At the r²SCAN level, intermetallic Ti3MoGa2 (space group Cmmm) shows a unit cell volume (Z = 2) of 187.1 Å³.